Simulation summary

Within r2SCAN, InSi3N5 (Imm2, No. 44) is found to have a volume of the conventional unit cell (Z = 2) of 212.9 Å³.
Within r2SCAN+D3(BJ), TiS2 (P63/mmc) is found to have a volume of the conventional unit cell of 115.4 Å³ and a number of atoms in the cell of 6.
Ba4AmO5 (I4, No. 79) was studied in r2SCAN, where its volume of the conventional unit cell (Z = 2) equals 406.4 Å³.
Li2SiF6 (P42/m) was studied in r2SCAN, where its volume of the conventional unit cell (18 atoms) equals 199.4 Å³.
corundum-type chromium sesquioxide was studied in r2SCAN0, where its volume of the conventional unit cell (hexagonal axes) equals 286.5 Å³ and its number of formula units Z equals 6.
Within r2SCAN+SOC, PtAl6 (C2/m, No. 12) is found to have a volume of the conventional unit cell of 215.4 Å³ and a number of atoms in the cell of 14.
Cu3InO6 (R-3) was studied in r2SCAN, where its volume of the conventional unit cell (hexagonal axes, 30 atoms) equals 333.0 Å³.
AgIrRh4Ni2Al8 (Imm2) was studied in PBEsol, where its volume of the conventional unit cell (32 atoms) equals 425.9 Å³.
RbNa2Sc3S6 (Cm) was studied in r2SCAN, where its volume of the conventional unit cell (Z = 2) equals 531.2 Å³ and its volume per atom equals 22.13 Å³.
Within HSE06, HfTi3P2 (I4mm, No. 107) is found to have a volume of the conventional unit cell of 183.2 Å³, a number of formula units Z of 2 and a volume per atom of 15.27 Å³.
Within PBE, W3Mo3B2P2 (Amm2, No. 38) is found to have a volume of the conventional unit cell of 258.5 Å³, a number of formula units Z of 2 and a volume per atom of 12.93 Å³.
LaAgO2 (I41/amd) was studied in r2SCAN, where its volume of the conventional unit cell equals 267.8 Å³ and its number of formula units Z equals 4.
Within r2SCAN+U, GaCrMo2O8 (Cmm2) is found to have a volume of the conventional unit cell of 254.6 Å³ and a number of atoms in the cell of 24.
Within r2SCAN, NaMgVO4 (Pnma, No. 62) is found to have a volume of the conventional unit cell of 338.0 Å³ and a number of formula units Z of 4.
ScPdSn (P-62m, No. 189) was studied in r2SCAN, where its volume of the conventional unit cell equals 178.6 Å³ and its number of formula units Z equals 3.
Within r2SCAN, Li2BeSnS4 (I-4, No. 82) is found to have a volume of the conventional unit cell (Z = 2) of 316.2 Å³.
LaIrSe3 (Pnma, No. 62) was studied in r2SCAN+rVV10, where its volume of the conventional unit cell equals 442.6 Å³ and its number of atoms in the cell equals 20.
Bi13O20 (P23, No. 195) was studied in r2SCAN, where its volume of the conventional unit cell equals 1100 Å³ and its number of atoms in the cell equals 66.
Cs2CdSn3Se8 (P2_12_12_1, No. 19) was studied in B3LYP (remark: it relaxed far from the starting structure), where its volume of the conventional unit cell (Z = 4) equals 2339 Å³.
Within PET-OMAD-S+D3(BJ) (machine-learned potential), LuScS2BrCl (Pmm2, No. 25) is found to have a volume of the conventional unit cell of 140.3 Å³ and a number of formula units Z of 1.
ordered Sn0.4Si0.6C (R3m, No. 160) was studied in rev-vdW-DF2, where its volume of the conventional unit cell (hexagonal axes) equals 399.8 Å³, its number of atoms in the cell equals 30 and its volume per atom equals 13.33 Å³.
Within HSE06, ZnGePSb (Cc) is found to have a volume of the conventional unit cell of 383.2 Å³ and a number of formula units Z of 4.
CsTa14Nb4W16S4 (P4/mmm, No. 123) was studied in r2SCAN, where its volume of the conventional unit cell equals 704.0 Å³ and its number of atoms in the cell equals 39.
Within r2SCAN, indium monoantimonide (InSb) (P4/nmm, No. 129) (remark: doubtful: it relaxed to a cell whose proportions differ from the given one's by over 8%) is found to have a volume of the conventional unit cell of 120.0 Å³ and a number of formula units Z of 2.